We ran r2SCAN+rVV10 with HSE06 band edges on a vacancy on the Bi sublattice in BiSr4I5 [C2/m, no. 12] (at the defect's most favorable μ limit) (remark: further charges may be stable) and found that its formation energy with Fermi level in mid gap is 0.18 eV.